DFT results

| formula | symmetry | theory | remark | result |
|---|---|---|---|---|
| LuZrN2 | P4/mmm | DFT-LDA | - | unit cell volume 47.79 Å³; number of atoms in the cell 4; volume per atom 11.95 Å³ |
| Ba3ZrSnO6 | R-3c | r2SCAN meta-GGA | - | unit cell volume (hexagonal axes) 1172 Å³; number of atoms in the cell 66 |
| LiSr2PuSe4 | P2/m | r²SCAN+rVV10 | - | unit cell volume (Z = 1) 219.2 Å³ |
| HfPdCoGa | F-43m | r2SCAN meta-GGA | - | unit cell volume 242.9 Å³; number of formula units Z 4 |
| In3W2O4 | P21/m | r²SCAN+rVV10 | - | unit cell volume 277.7 Å³; number of formula units Z 2 |
| LaYZnGa | Imm2 | HISS+SOC | - | unit cell volume 200.0 Å³; number of atoms in the cell 8 |
| ordered FrI0.6Br0.2Cl0.2 | P4mm | r²SCAN+rVV10 | - | unit cell volume (10 atoms) 447.3 Å³ |
| NbCuGa | P21/m | r2SCAN meta-GGA | - | unit cell volume (Z = 2) 89.34 Å³ |
| CSi7 | Pm | DFT (PBE) | - | unit cell volume 140.8 Å³; number of formula units Z 1 |
| TiSnO4 | P21/c | DFT (PBE) | - | unit cell volume (Z = 2) 127.5 Å³; volume per atom 10.63 Å³ |
| FeAuO3 | C2/m | r²SCAN+U | - | unit cell volume (20 atoms) 248.8 Å³; volume per atom 12.44 Å³ |
| AlBNP | P-6m2 | PET-OMAD-S+D3(BJ) (machine-learned potential) | - | unit cell volume 55.03 Å³; number of atoms in the cell 4; volume per atom 13.76 Å³ |
| γ-CuI | F-43m | RPBE+U | - | unit cell volume 243.2 Å³; number of atoms in the cell 8; volume per atom 30.39 Å³ |
| MnI2 | C2/m | r²SCAN+D3(BJ) | - | unit cell volume (6 atoms) 201.2 Å³ |
| Ba4Hg2P | P4/mmm | r2SCAN meta-GGA | - | unit cell volume (7 atoms) 259.8 Å³ |
| PtPdSi | I-4m2 | PET-OMat-S (machine-learned potential) | doubtful | unit cell volume (Z = 2) 94.10 Å³; volume per atom 15.68 Å³ |
| Mg3IrPd2 | P4/mmm | r2SCAN meta-GGA | - | unit cell volume (6 atoms) 91.86 Å³ |
| TaNiGe | P-62m | OFR2 | - | unit cell volume 125.5 Å³; number of atoms in the cell 9 |
| MnNi2InN | P-3m1 | r2SCAN meta-GGA | - | unit cell volume 178.7 Å³; number of atoms in the cell 15 |
| Sc2Zr4O8Se2S | P63/mmc | r²SCAN+rVV10 | - | unit cell volume 480.1 Å³; number of atoms in the cell 34 |
| CaInI3 | Cmcm | r²SCAN+rVV10 | - | unit cell volume (Z = 4) 774.9 Å³ |
| Mn3Cr7FeSi5 | R3m | MACE-MPA-0 (machine-learned potential) | - | unit cell volume (hexagonal axes, Z = 3) 540.5 Å³ |
| MnP-type PdGe | Pnma | r2SCAN meta-GGA | - | unit cell volume 129.1 Å³; number of atoms in the cell 8; volume per atom 16.13 Å³ |
| Cs2PbTe2 | Ibam | DFT (PBEsol) | - | unit cell volume 979.2 Å³; number of atoms in the cell 20 |
| Mn2AlP | P21 | PET-OMat-S (machine-learned potential) | - | unit cell volume 97.28 Å³; number of atoms in the cell 8 |
| K5Pd7Sc5Te19 | P3m1 | r²SCAN+rVV10 | - | unit cell volume 988.6 Å³; number of atoms in the cell 36 |
| YPtAs | P63mc | DFT (PBE) | - | unit cell volume 123.1 Å³; number of formula units Z 2 |
| L11 NiCu | - | EAM (force field) | - | unit cell volume (hexagonal axes, Z = 3) 68.44 Å³ |
| Be2ScF7 | C2/m | r2SCAN meta-GGA | - | unit cell volume (40 atoms) 672.8 Å³; volume per atom 16.82 Å³ |
| alpha-LiAlO2 | R-3m | DFT (PBE) | - | unit cell volume (hexagonal axes) 99.14 Å³; number of formula units Z 3; volume per atom 8.262 Å³ |
| ZnHfO3 | R-3 | r²SCAN+D3(BJ) | - | unit cell volume (hexagonal axes) 342.8 Å³; number of formula units Z 6; volume per atom 11.43 Å³ |
| Ga5P3As2 | C2 | GFN1-xTB (tight binding) | - | unit cell volume 460.7 Å³; number of formula units Z 2; volume per atom 23.04 Å³ |